HSE06 + SOC run on CaIn2P2 in P6_3/mmc, mobile holes (h⁺) finished: highest power factor over relaxation time (300 K) = 3.8 ×10¹⁰ W/(m K² s), highest power factor over relaxation time (600 K) = 9.2 ×10¹⁰ W/(m K² s), highest power factor over relaxation time (900 K) = 15 ×10¹⁰ W/(m K² s)
r²SCAN+rVV10 run on Cs4NdAc3S8 in R-3m finished: mean electron mass = 0.61 electron masses
HSE run on Cu2Al2SeS3 in C2 finished: calculated least direct gap = 2.85 eV
r²SCAN run on Zr6Ti12O in R-3m finished: interband ε2 (0.5 eV) = 67, interband ε2 (0.75 eV) = 56, interband ε2 (1 eV) = 44, interband ε2 (1.25 eV) = 40, interband ε2 (1.5 eV) = 33, interband ε2 (2 eV) = 29
r²SCAN run on TiCo7 in Fm-3m (remark: doubtful) finished: lattice constant a = 7.128 Å
r²SCAN run on TaAgGa2 in P4/mmm (remark: doubtful) finished: mean Fermi velocity = 7.048 10⁵ m/s
r²SCAN+rVV10 run on Ag3InTiTe4 in P-43m finished: energy above hull = 150 meV/atom, cohesive energy = 3.28 eV/atom, density = 5.68 g/cm³, formation energy with spin-orbit coupling = -0.264 eV/atom
r²SCAN+rVV10 run on PtSeO3 in P2_1/m finished: elastic constant (C11) = 68.0 GPa, elastic constant (C12) = 32.5 GPa, elastic constant (C13) = 30.5 GPa, elastic constant (C22) = 116 GPa, elastic constant (C23) = 38.8 GPa, elastic constant (C33) = 35.2 GPa
r²SCAN run on CaZr4S8 in C2/m finished: bulk modulus = 45 GPa
r²SCAN+D3(BJ) run on CaIn2O4 in Fd-3m, on the lattice of CaY2O4 finished: lowest optical phonon at the zone centre (negative if imaginary) = 97.97 cm⁻¹, mean electronic relative permittivity = 3.841, long-wavelength refractive index (mean over directions) = 1.960, birefringence (extraordinary less ordinary index) = 0.000
r²SCAN+rVV10 run on a-In0.7Hf0.3O1.65 (remark: a learned potential made the glass) finished: density = 7.610 g/cm³, Young's modulus = 110.347 GPa, mean coordination of the cations = 5.749, mean bond length = 2.134 Å, formation energy = -2.412 eV/atom
r²SCAN+rVV10 and HSE06 run on CsGdS2 in P6_3/mmc finished: strongest infrared line = 173 cm-1, strongest infrared line's intensity = 1123 km/mol, total infrared intensity = 1446 km/mol, highest polar longitudinal frequency = 288 cm-1